Simulation summary

Compound  Space group  Functional  Result
CaCl<sub>6</sub>KTl  P-31c, No. 163  r²SCAN+rVV10  unit cell volume 541.6 Å³; number of atoms in the cell 18
I<sub>2</sub>Rb  I4/mmm, No. 139  r²SCAN+rVV10  volume of the conventional unit cell (Z = 4) 565.4 Å³
Cl<sub>8</sub>Fr<sub>2</sub>Mn<sub>3</sub>  C2/m, No. 12  r²SCAN+U+rVV10  cell volume V (Z = 2) 802.6 Å³
Ru6CeB5  P-6  r²SCAN  conventional cell volume 140.9 Å³; number of formula units Z 1; volume per atom 11.74 Å³
AlSnV<sub>6</sub>  P-3, No. 147  PBEsol  unit cell volume 338.9 Å³; number of formula units Z 3; volume per atom 14.12 Å³
BiCl<sub>6</sub>Y  R-3, No. 148  r²SCAN+rVV10  unit cell volume (hexagonal axes) 669.6 Å³; number of formula units Z 3
Ga3AlN4  Pm  GFN1-xTB (tight binding)  cell volume V 102.4 Å³; number of formula units Z 1
BFe<sub>2</sub>O<sub>4</sub>  Fd-3m, No. 227  PBE  cell volume V 487.2 Å³; number of atoms in the cell 56; volume per atom 8.700 Å³
AlCTa<sub>2</sub> MAX phase  -  rVV10  unit-cell volume (Z = 2) 117.1 Å³; volume per atom 14.64 Å³
AgPd<sub>9</sub>Ta<sub>2</sub>  P4/mmm, No. 123  r²SCAN  unit cell volume (12 atoms) 183.8 Å³; volume per atom 15.32 Å³
La8As2Te4SeS  C2/m  BEEF-vdW  unit cell volume 1011 Å³; number of formula units Z 2
YAuOSe  P4/nmm  r²SCAN  cell volume 146.5 Å³; number of formula units Z 2; volume per atom 18.32 Å³
AgLa<sub>5</sub>S<sub>8</sub>  I-4, No. 82  SevenNet-l3i5 (machine-learned potential)  unit cell volume 663.3 Å³; number of formula units Z 2
DyTl  Pm-3m, No. 221  r²SCAN  volume of the unit cell (2 atoms) 53.44 Å³
Cd2Zn3S3Te2  R3m  PBE  unit cell volume (hexagonal axes) 784.8 Å³; number of atoms in the cell 30; volume per atom 26.16 Å³
MoP<sub>4</sub>  C2/m, No. 12  LDA  unit-cell volume 158.3 Å³; number of atoms in the cell 10
ordered Ta<sub>1.5</sub>Nb<sub>0.5</sub>Se<sub>8</sub>I  F222, No. 22  PBEsol  cell volume V (88 atoms) 2272 Å³
Be<sub>2</sub>CuScTe<sub>4</sub>  Fmm2, No. 42  r²SCAN  conventional cell volume (Z = 4) 847.3 Å³
F<sub>6</sub>NaTlZn<sub>2</sub>  Pmm2, No. 25  SevenNet-0 (machine-learned potential)  unit cell volume (Z = 1) 141.7 Å³
BaAgGe  P-6m2  SCAN  unit-cell volume 85.68 Å³; number of atoms in the cell 3
CGeSi<sub>2</sub>  P3m1, No. 156  GFN1-xTB (tight binding)  volume of the unit cell 66.46 Å³; number of atoms in the cell 4
BiLaLi<sub>2</sub>S<sub>3</sub>Se  Pm, No. 6  r²SCAN  cell volume (8 atoms) 186.8 Å³; volume per atom 23.35 Å³
Cl<sub>6</sub>Cs<sub>2</sub>InLi  Fm-3m, No. 225  optPBE-vdW  unit cell volume 1127 Å³; number of atoms in the cell 40
Ag<sub>2</sub>ScSn  P4/mmm, No. 123  rSCAN  cell volume V 79.62 Å³; number of formula units Z 1
SrCdO2  R-3m  r²SCANh  unit cell volume (hexagonal axes, 12 atoms) 176.9 Å³; volume per atom 14.74 Å³
hexagonal-diamond Ge  P63/mmc  HSE06  cell volume V 91.60 Å³; number of atoms in the cell 4
BeCdSSe  Pmm2, No. 25  vdW-DF3-opt1  cell volume 81.44 Å³; number of atoms in the cell 4
Cl<sub>3</sub>In  C2/m, No. 12  r²SCAN+D3(BJ)  unit cell volume (16 atoms) 425.9 Å³; volume per atom 26.62 Å³
Al<sub>3</sub>CTi<sub>5</sub>  P6<sub>3</sub>/mcm, No. 193  r²SCAN  volume of the unit cell (18 atoms) 275.4 Å³
InN<sub>3</sub>Sc<sub>2</sub>  I4/mmm, No. 139  r²SCAN+rVV10  volume of the conventional unit cell 141.9 Å³; number of atoms in the cell 12
Cs2TiCl6  Fm-3m  PET-MAD-S 1.6 (machine-learned potential)  unit cell volume 1094 Å³; number of formula units Z 4
InMgY<sub>2</sub>  Immm, No. 71  PBEsol  unit-cell volume 204.7 Å³; number of formula units Z 2